Q: What does PBEsol+DMFT give for tetragonal NiPd5 (space group P4/mmm, tetragonal)?
A: The maximum dynamically screened moment of a d shell in the paramagnetic state is 0.660 μB, the largest instantaneous d-electron local moment is 1.065 μB and the quasiparticle mass enhancement 1/Z is 1.546.

Task: estimate the r2SCAN+rVV10 result for a copper(111)/MgB9N(0001) stack (remark: this method failed a lab check: work of separation).
Answer: interface separation energy 2.83 J/m2

Task: estimate the DFT-r2SCAN result for rhombohedral CrNa3O8Tl3 (space group R-3m, rhombohedral).
Answer: energy above hull (E_hull) 137 meV/atom, cohesive energy Ec 3.73 eV per atom, density ρ 7.05 g cm⁻³ and E_form (SOC) -1.332 eV per atom

Experiment gives bulk FeSi2 (orthorhombic β, Cmce) a band gap of 0.85 eV (298 K, direct).
Task: estimate the HISS result for a (110)-oriented surface of linzhiite (iron disilicide) (film 9.5 angstroms in thickness).
Answer: calculated band gap 0.00 eV

Q: What does r2SCAN shifted to the HSE06 gap give for RbAgTcF6 (space group P-31c)?
A: The long-wavelength limit of the optical refractive index n∞ is 1.62, the electronic contribution to the dielectric constant is 2.62, the optical constant n at 589 nm is 1.64, the optical anisotropy Δn in the long-wavelength limit is 0.015, the birefringence value (Δn) at λ = 589 nm is 0.017 and the Abbe value is 45.

Q: What does DFT-r2SCAN give for orthorhombic CaGe4Pd4Sc2 (space group Immm, orthorhombic)?
A: The 400–700 nm absorption cross section per volume of a sphere in water in the small-particle limit is 13 μm²/μm³ and the 700–1350 nm absorption cross section per volume of a sphere in water in the small-particle limit is 5.1 μm²/μm³.

Q: What does r2SCAN (on a learned potential's structures, which DFT didn't relax again where its forces were small, with any size correction from that potential's own relaxations) give for Ba3Ir2O9 (space group R-3c) (ion: Cu, by: interstitial, directions: 1) (remark: here with no correction for the supercell's size)?
A: The migration energy Em of Cu_i along the easiest route is 1.06 eV.

Q: What does DFT-r2SCAN give for the (110) surface of Nb3Al2 (space group P4/mbm)?
A: The electron work function is 3.61 eV.

Q: What does DFT-r2SCAN give for rhombohedral Ba3Cr2S6 (space group R-3c, rhombohedral) (evaluated at temperature T = 600 K)?
A: The lattice thermal conductivity along the a axis is 0.94 W/m-K, the lattice thermal conductivity along [010] is 0.94 W/m-K and the κph ∥ c is 1.6 W/m-K.

Q: What does DFT-HSE06 give for hexagonal HgP2(0001) surface (space group P63/mmc, hexagonal) (P termination above P, from the bulk band edges)?
A: The surface IP is 4.91 eV.

Task: estimate the HISS result for trigonal Au3In3PdSn3 (space group P3m1, trigonal).
Answer: calculated band gap 0.00 eV

Q: What does DFT-r2SCAN give for tetragonal GaNb2 (space group I4/mcm, tetragonal)?
A: The stiffness coefficient c11 is 298 GPa, the stiffness coefficient c12 is 119 GPa, the stiffness coefficient c13 is 119 GPa, the stiffness coefficient c33 is 302 GPa, the stiffness coefficient c44 is 139 GPa and the stiffness coefficient c66 is 111 GPa.

Task: estimate the DFT-r2SCAN result for hexagonal Ca2YZn6 (space group P6/mmm, hexagonal).
Answer: density of states at the Fermi energy 0.72 per eV per atom

Task: estimate the DFT-r2SCAN result for orthorhombic InMg6Sn5 (space group Immm, orthorhombic).
Answer: bulk modulus 50 GPa

Q: What does r2SCAN shifted to the HSE06 gap give for trigonal As2K3O6Y (space group P-3m1, trigonal)?
A: The E_onset (direct absorption, α = 1/μm) is 5.11 eV, the calculated E_onset − Eg is 0.37 eV, the E_onset (direct absorption, α = 10/μm) is 5.28 eV, the coefficient of direct absorption for 589 nm light is 0.00 per μm and the photovoltaic efficiency limit of a 0.5 μm film from direct optical transitions is 0.0 %.

Q: What does DFT-r2SCAN give for the (01-12) surface of Ba4YMn3O12 (space group R-3m) (ending in BaO over Ba)?
A: The directionally averaged tensile surface stress is 0.7 N/m.